At the r²SCAN+U level, rhombohedral CrCsF6 [R-3m] shows a magnetic moment on the chromium atom of 0.87 Bohr magnetons. According to r²SCAN+rVV10, glassy tantalum yttrium silicon oxide (Y/(Ta+Y+Si) = 0.37, Si/(Ta+Y+Si) = 0.11) (remark: a learned potential made the glass) has a mass density ρm of 6.57 g/cm³.